r2SCAN+rVV10 with HSE06 band edges gives R-3 CaSnO3(0001) on P63/mmc MoS2(0001) a valence offset (film less substrate) of -0.34 eV and a conduction offset (film less substrate) of 3.01 eV.

r2SCAN+rVV10 with HSE06 band edges gives cubic InP(111)B on an orthorhombic SrCaGe(001) substrate a valence offset (film less substrate) of -1.09 eV and a conduction offset (film less substrate) of -0.56 eV.

r2SCAN+rVV10 with HSE06 band edges gives monoclinic InTaO4(010) on an orthorhombic GeS(001) substrate a valence offset (film less substrate) of -3.08 eV and a conduction offset (film less substrate) of 0.59 eV.

r2SCAN+rVV10 gives F-43m AlAs(111)A on F-43m GaAs(111)B, fit 3 (remark: not checked against measurements) a valence offset (film less substrate) of -0.58 eV and a conduction offset (film less substrate) of 0.17 eV. Experiment gives the interface of GaAs with AlAs a valence band offset of 0.5 eV (in size) and a conduction band offset of 0.29 eV (AlAs's edge is the higher, 300 K).

r2SCAN+rVV10 with HSE06 band edges gives zinc-blende ZnTe(110) on a cubic ZnS(110) substrate a valence offset (film less substrate) of 1.36 eV and a conduction offset (film less substrate) of -0.0124 eV.

r2SCAN+rVV10 predicts that tetragonal AgInSe2(101) on a tetragonal CdSnAs2(101) substrate, fit 2 (remark: this method missed its lab check) has a valence offset (film less substrate) of -0.70 eV and a conduction offset (film less substrate) of -0.36 eV.

r2SCAN+rVV10 with HSE06 band edges predicts that orthorhombic LaYO3(100) on a cubic PbS(110) substrate has a valence offset (film less substrate) of -2.54 eV.

r2SCAN+rVV10 with HSE06 band edges predicts that hexagonal MoSe2(0001) on a cubic ZnSe(110) substrate has a valence offset (film less substrate) of 0.88 eV and a conduction offset (film less substrate) of -0.06 eV.

r2SCAN+rVV10 with HSE06 band edges predicts that cubic ScF3(110) on a hexagonal K3As(10-10) substrate has a valence offset (film less substrate) of -7.29 eV and a conduction offset (film less substrate) of 0.769 eV.

r2SCAN+rVV10 with HSE06 band edges gives cubic HfO2(111) on a cubic GeTe(100) substrate a valence offset (film less substrate) of -3.97 eV and a conduction offset (film less substrate) of 1.18 eV.

r2SCAN+rVV10 with HSE06 band edges gives orthorhombic Si2CN4(100) on a trigonal GaAsO4(01-12) substrate a valence offset (film less substrate) of 1.81 eV and a conduction offset (film less substrate) of 2.27 eV.

r2SCAN+rVV10 with HSE06 band edges gives rhombohedral InF3(0001) on an orthorhombic ScAlO3(110) substrate a valence offset (film less substrate) of -2.37 eV and a conduction offset (film less substrate) of -2.47 eV.

r2SCAN+rVV10 with HSE06 band edges gives Cmcm InI(001) on F-43m GaAs(110) a valence offset (film less substrate) of -0.48 eV and a conduction offset (film less substrate) of -0.37 eV.

r2SCAN+rVV10 with HSE06 band edges gives orthorhombic MgTe2O5(001) on a monoclinic SrSiO3(11-1) substrate a valence offset (film less substrate) of 2.49 eV and a conduction offset (film less substrate) of -0.70 eV.

r2SCAN+rVV10 with HSE06 band edges gives orthorhombic ScAlO3(001) on a monoclinic HfS3(001) substrate a valence offset (film less substrate) of -0.38 eV and a conduction offset (film less substrate) of 4.22 eV.

r2SCAN+rVV10 with HSE06 band edges predicts that antifluorite Na2Te(111) on a cubic Si(111) substrate has a valence offset (film less substrate) of -1.12 eV and a conduction offset (film less substrate) of 0.483 eV.

r2SCAN+rVV10 with HSE06 band edges gives orthorhombic Na3AgO2(110) on a monoclinic Ga2O3(100) substrate a valence offset (film less substrate) of 2.51 eV and a conduction offset (film less substrate) of 0.640 eV.

r2SCAN+rVV10 predicts that tetragonal Ga2AsP(001) [zincblende (100)] on a cubic ZnS(100) substrate, fit 2 (remark: not checked against measurements) has a valence offset (film less substrate) of 0.87 eV and a conduction offset (film less substrate) of -0.45 eV.

r2SCAN+rVV10 with HSE06 band edges gives I-42d CuBS2(101) on I-42m NiSi3P4(100) a valence offset (film less substrate) of -0.550 eV and a conduction offset (film less substrate) of 1.27 eV.

r2SCAN+rVV10 with HSE06 band edges predicts that orthorhombic SrCaGe(100) on a cubic SrS(100) substrate has a valence offset (film less substrate) of 2.98 eV and a conduction offset (film less substrate) of 0.42 eV.

r2SCAN+rVV10 with HSE06 band edges predicts that F-43m BeTe(110) on P63mc InN(11-20) has a valence offset (film less substrate) of 0.43 eV and a conduction offset (film less substrate) of 2.13 eV.

r2SCAN+rVV10 with HSE06 band edges gives orthorhombic LiB3O5(210) on a hexagonal GaN(11-20) substrate a valence offset (film less substrate) of -2.42 eV and a conduction offset (film less substrate) of 2.80 eV.

r2SCAN+rVV10 with HSE06 band edges predicts that tetragonal BaS3(100) on a hexagonal CdS(10-10) substrate has a valence offset (film less substrate) of 0.48 eV and a conduction offset (film less substrate) of 0.74 eV.

r2SCAN+rVV10 with HSE06 band edges predicts that rhombohedral Sb2Te2Se(0001) on an orthorhombic ZrGeTe4(010) substrate has a valence offset (film less substrate) of -0.0103 eV and a conduction offset (film less substrate) of -0.442 eV.